Rh3 Sn1 (space group Pm-3m) by vdW-DF3-opt1 -> lowest ω_opt(Γ) (< 0 if imaginary) 123.5 1/cm
C4 Si3 Ti1 (space group P3m1) by PET-OMAD-S (machine-learned potential) -> lowest ω_opt(Γ) (< 0 if imaginary) 115.8 1/cm, κ_l,avg (300 K) 130.8 W/m-K, phonon thermal conductivity perpendicular to the c-axis at room temperature 166.6 W/m-K, lattice thermal conductivity in the c direction at room temperature 59.05 W/m-K, mean κ_lat of the monoisotopic crystal at room temperature 147.1 W/m-K
Ca2 Cu1 N2 Ni1 (space group Pmmm) by r2SCAN -> average net Bader charge per Ca atom 1.44 e, average net Bader charge per Cu atom 0.21 e, average net Bader charge per Ni atom 0.08 e, average net Bader charge per N atom -1.59 e
Na3RuO4 (space group C2/m) by r2SCAN -> occupation n_4d per Ru atom 5.6, occupied Ru 4d band center relative to the valence band maximum -4.10 eV, occupation n_2p per O atom 5.0, occupied O 2p band center relative to the valence band maximum -2.85 eV
Sr3Mg2In (space group P-3m1) by r2SCAN -> ratio of absorption cross-section to particle volume for a small sphere suspended in water at wavelengths of 400 to 700 nm 31 μm²/μm³, ratio of absorption cross-section to particle volume for a small sphere suspended in water at wavelengths of 700 to 1350 nm 8.3 μm²/μm³
Al2 Cu1 Ni1 Ru1 (space group I4mm) by LAK -> calculated VBM–CBM gap 0.00 eV
ordered Cd0.2Zn0.8S (space group P3m1), Pm(Cd), site 1a at 0 0 0 by r2SCAN with HSE06 band edges (remark: 4f levels left out) -> ε(0/+) − E_v 2.52 eV, E_c − ε(0/+) 0.05 eV
I1 Np1 Se1 (space group Pmmn) by HSE06 -> calculated single-layer band gap 2.44 eV
Cu1 Ge1 La3 S7 (space group P63), v(S), site 6c at 0.11 0.59 0.73, in the growth that favours it most by r2SCAN with HSE06 band edges (remark: further charges may be stable) -> formation energy E_f of the defect with charge +2 for a Fermi level at the top of the valence band -0.70 eV, formation energy E_f of the defect with charge +1 for a Fermi level at the top of the valence band 0.33 eV, formation energy E_f of the defect with charge 0 for a Fermi level at the top of the valence band 0.88 eV
La3 Pt3 Si7 (space group Amm2) by r2SCAN -> lanthanum 5d density of states at the Fermi energy per eV per lanthanum atom 0.42, lanthanum 4f density of states at the Fermi energy per eV per lanthanum atom 0.11, platinum 5d density of states at the Fermi energy per eV per platinum atom 0.16, silicon 3p density of states at the Fermi energy per eV per silicon atom 0.26
CrTa2O5N (space group Pc) by HSE06 -> calculated VBM–CBM gap 3.40 eV
Ge2 Mg6 Si1 (space group Immm) by r2SCAN -> K_0 57 GPa
film of Ac(111) on Co2AlSi2(0001) by r2SCAN+rVV10 -> work of separation (WoS) 3.46 J/m^2, shortest interatomic distance across the interface 3.04 Å, contact potential difference Φ(film) − Φ(substrate) -1.98 eV
MgMnNi4Au2N2 (space group I4/mmm) by r2SCAN+rVV10 (remark: not the ground state) -> mean atomic volume 11.6 Å³/atom
Ag4 Au3 Ba2 In1 (space group P-4m2) by r2SCAN -> intraband plasma frequency 4.07 eV, root-mean-square Fermi velocity 6.42 ×10⁵ m/s, ρλ 20.5 ×10⁻¹⁶ Ω m², smallest intraband plasma frequency 3.97 eV, largest principal plasma frequency 4.12 eV, ρ × λ (best axis) 20.1 ×10⁻¹⁶ Ω m²
As3 Cu1 Ge2 (space group Cc) by PBEsol -> mean atomic volume 22.0 Å³/atom
Y2Mg2Cu15 (space group R-3m) by r2SCAN -> yttrium 4d density of states at the Fermi energy per eV per yttrium atom 1.34, copper 3d density of states at the Fermi energy per eV per copper atom 0.13
Zr2RuAl3 (space group P63/mmc) by r2SCAN -> intraband plasma frequency 2.97 eV, root-mean-square Fermi velocity 3.19 ×10⁵ m/s, ρλ 20.0 ×10⁻¹⁶ Ω m², smallest intraband plasma frequency 2.17 eV, largest principal plasma frequency 4.13 eV, ρ × λ (best axis) 11.6 ×10⁻¹⁶ Ω m²
Al1 Br1 Po1 (space group P21/c) by r2SCAN+rVV10 -> root-mean-square displacement of Al along one axis at 298 K 0.141 Å, root-mean-square displacement of Po along one axis at 298 K 0.138 Å, root-mean-square displacement of Br along one axis at 298 K 0.180 Å
Cd1 Cr4 Fe1 S8 (space group F-43m) by HSE06 -> calculated VBM–CBM gap 1.82 eV
Ga4 Ir1 La1 Rh2 (space group R-3m) by r2SCAN -> intraband plasma frequency 4.18 eV, root-mean-square Fermi velocity 6.43 ×10⁵ m/s, ρλ 19.4 ×10⁻¹⁶ Ω m², smallest intraband plasma frequency 2.09 eV, largest principal plasma frequency 4.90 eV, ρ × λ (best axis) 14.2 ×10⁻¹⁶ Ω m²
Al3 Ca3 O14 Sb1 Si2 (space group P321) by r2SCAN -> K_0 118 GPa
Cu3O2(AsO4) (space group Cmc21) by r2SCAN -> electron mass parallel to the c-axis 1.0 m₀, electron effective mass along the a axis 25 m₀, electron effective mass along b 43 m₀
Ba1 Ir1 N1 (space group P42/mmc) by r2SCAN -> spectral reflectance R(λ) at 450 nm 36 %, spectral reflectance R(λ) at 550 nm 41 %, spectral reflectance R(λ) at 633 nm 55 %, spectral reflectance R(λ) at 650 nm 58 %